Calculated properties

1. Cs2Mo4O13 (R3), temperature: 300: Boltzmann equation in r2SCAN+U average lattice thermal conductivity at room temperature (r2SCAN+U) 1.36 W/m-K, r2SCAN+U BTE phonon thermal conductivity κph in the direction of poorest heat conduction at room temperature 0.53 W/m-K, ratio of maximum to minimum directional lattice thermal conductivity at room temperature from the Boltzmann transport equation with r2SCAN+U 3.32, mean fractional linewidth ⟨Γ/ω⟩ at room temperature from the r2SCAN+U phonon Boltzmann equation 2.60 %, off-diagonal share of the phonon thermal conductivity at room temperature in an r2SCAN+U BTE calculation 19.00 %
2. PrHoH2Br4 (P-6m2): r2SCAN+rVV10 (remark: 4f levels left out) E_hull 16 meV atom⁻¹, density 5.65 g/cm³
3. Rb2Rh(CO3)2 (C2/m): r²SCAN valence-band separation Ev1 − Ev2 within the VBM spin channel 0.05 eV
4. NiRhAs (P4/nmm), (001) surface, ending in Rh over As: r²SCAN direction-averaged surface stress (tensile positive) 2.8 N/m
5. ordered MgPbS0.5Se1.5 (P3m1), on the lattice of Mg2Cd2SSe3: mTASK calculated direct band gap 2.700 eV
6. TiOF2 (C2221), at 600 K: r2SCAN+rVV10 phonon thermal conductivity along the a axis 2.7 W/m-K, b-axis lattice thermal conductivity 1.7 W/m-K, κ_lat (c axis) 4.3 W/m-K
7. non-crystalline Fe74W11B15 (at.%): r²SCAN (remark: a learned potential made the glass; this method failed its lab check) κph at room temperature 0.72 W/m-K
8. NbMnCo2 (Fm-3m): r²SCAN average volume per atom 13.2 Å³/atom
9. chalcopyrite BeSnAs2, Sb atom occupying a Sn lattice site, in the growth that favours it most: r2SCAN with HSE06 band edges ΔHf (EF = E_VBM + Eg/2) 0.83 eV
10. La7Sn3N2 (Cmmm): r²SCAN ρλ along the worst axis 37.4 ×10⁻¹⁶ Ω m²
11. La2O2Se (P-3m1), at 300 K: r²SCAN lattice contribution to the thermal conductivity along a within one grain of size 100 nm 6.7 W/m-K, intragrain lattice thermal conductivity along b for a grain size of 100 nm 6.7 W/m-K, grain-interior phonon thermal conductivity parallel to c at 100 nm grain size 4.9 W/m-K
12. TiGeSi (C2/m): r²SCAN density 5.495 g/cm³, average nearest-neighbor distance 2.679 Å, lattice constant a 9.217 Å, lattice constant b 3.032 Å, unit-cell edge length c 6.932 Å, interaxial angle β in the conventional cell 112.0 °
13. BaY5Bi6 (C2/m): r2SCAN+rVV10 C11 87.6 GPa, C12 28.9 GPa, C13 42.0 GPa, C22 89.9 GPa, C23 42.5 GPa, C33 75.1 GPa
14. ScPdPtGa (F-43m), neutral vacancy on the Pt sublattice, Pt-rich: r²SCAN E_f (unrelaxed) 1.85 eV
15. SrAlB3O6F2 (P21/c): r²SCAN E_hull 1 meV atom⁻¹, E_coh 6.42 eV/atom, density 3.15 g/cm³
16. ScCl4 (C2/m): r2SCAN+rVV10 E_hull 36 meV atom⁻¹, E_coh 3.91 eV/atom, density 2.05 g/cm³
17. CuPaS3 (Cmcm): r²SCAN electron effective mass along the a axis 5.0 m₀, effective electron mass in the c direction 9.8 m₀, electron m* (∥ b) 26 m₀
18. Ni3B (P21/m): r²SCAN ρλ along the worst axis 11.8 ×10⁻¹⁶ Ω m²
19. PbMgCo2F8 (P2/m): r2SCAN+U shifted to the HSE06 gap static refractive index n(0) 1.59, high-frequency dielectric constant ε∞ 2.52, optical constant n at 589 nm 1.60, long-wavelength Δn 0.029, optical birefringence at 589 nm 0.030, Abbe number (νd) 49
20. SrYZn2Ga2 (P-3m1): r²SCAN average volume per atom 22.4 Å³/atom
21. Ag5Zn2Sn (I4/mmm): r²SCAN D(EF) 0.26 per eV per atom
22. BaCu2As4 (I4/mmm): r2SCAN+rVV10 ω_max(Γ) without LO-TO splitting 269 cm⁻¹, lowest optical phonon frequency 48 cm⁻¹, Ba vibrational wavenumber (in phase with its own images) 54 cm⁻¹
23. ordered Cd0.4Hg0.4Zn0.2S (I-4m2): PBEsol0 minimum optical phonon frequency ω_min at the Γ point (imaginary modes negative) 29.74 cm⁻¹
24. HoPt2Si (Pnma): r²SCAN R(450 nm) 48 %, R(550 nm) 50 %, R(633 nm) 51 %, R(650 nm) 50 %